Compound, Symmetry, Case, Theory, Result
NiScON, "P4/mmm, #123", at 300 K, r²SCAN, frequency below which heat is carried in 100 nm grains (50%) 203 cm-1; frequency below which heat is carried in 100 nm grains (90%) 380 cm-1
MgCd3Te4 (magnesium cadmium telluride), "P-43m, #215", -, HSE06, calculated least direct gap 1.99 eV; calculated band gap with spin-orbit coupling 1.69 eV